First-principles data

compound; symmetry; method; result
orthorhombic PdSe2; Pbca, no. 61; optB86b-vdW; "cell volume (Z = 4) 241.0 Å³; volume per atom 20.08 Å³"
SnAgAuInBi; P3m1, no. 156; PBEsol; "cell volume V 276.8 Å³; number of formula units Z 2"
UMnSbN; P4/nmm, no. 129; r²SCAN+rVV10; unit cell volume (Z = 2) 153.1 Å³
BiTeF; P63mc; PET-MAD-S 1.6 (machine-learned potential); "unit cell volume 167.9 Å³; number of formula units Z 2"
Y2Mn2IrRuGe4; C222, no. 21; r2SCAN; "conventional cell volume (20 atoms) 347.7 Å³; volume per atom 17.39 Å³"
ScTi3P2; I4mm, no. 107; PBEsol; "volume of the unit cell 181.5 Å³; number of formula units Z 2"
alpha-SnSe; -; PBE+D3; "cell volume 209.9 Å³; number of formula units Z 4"
Mn3WO6; R-3, no. 148; r²SCANh; "unit cell volume (hexagonal axes, 60 atoms) 705.0 Å³; volume per atom 11.75 Å³"
SrRh2GaSi; P4/nmm, no. 129; r2SCAN; "conventional cell volume 180.4 Å³; number of atoms in the cell 10"
PrLu31O32(O2)16; Cm; r2SCAN; volume of the unit cell (Z = 2) 2340 Å³
SrZrO3; R-3; PBEsol; "unit cell volume (hexagonal axes) 441.1 Å³; number of atoms in the cell 30"
La2Tl; P63/mmc; PET-OMAD-S (machine-learned potential); "volume of the unit cell 186.1 Å³; number of formula units Z 2"
SrPd5Ge2; Immm, no. 71; r2SCAN; "conventional cell volume 286.8 Å³; number of formula units Z 2"
alpha-ZnSO4; -; PBE; "volume of the unit cell 288.2 Å³; number of atoms in the cell 24"
Cd2SSe; R3m, no. 160; r2SCAN; "unit cell volume (hexagonal axes) 324.8 Å³; number of formula units Z 3"
Sc5GeS4; I4/m, no. 87; r2SCAN; cell volume V (Z = 2) 367.4 Å³
CsRb2YBr6; Pc, no. 7; r²SCAN+rVV10; volume of the unit cell (Z = 2) 783.6 Å³
Na2PdS2; Cmc21, no. 36; r2SCAN; volume of the conventional unit cell (20 atoms) 398.8 Å³
AuIn2; Fm-3m, no. 225; r2SCAN; "cell volume 284.3 Å³; number of atoms in the cell 12"
Nb5Ir3; P63/mcm, no. 193; r2SCAN; unit cell volume (Z = 2) 274.9 Å³
In4As3P; P-43m; MACE-MPA-0+D3(BJ) (machine-learned potential); "cell volume V 223.7 Å³; number of atoms in the cell 8"
HfCu; Pm-3m; PBE; unit cell volume (Z = 1) 34.16 Å³
BeOsSi; I4mm, no. 107; r2SCAN; unit cell volume (6 atoms) 67.93 Å³
Heusler MnCo2Sb; Fm-3m; HSE06; "conventional cell volume 214.8 Å³; number of atoms in the cell 16"